tetragonal Al2NiPtCo2 (space group P4mm, tetragonal), (110)-oriented surface, 3.9 Å film by PBEsol+DMFT => γ 78.24 mJ/(mol K²)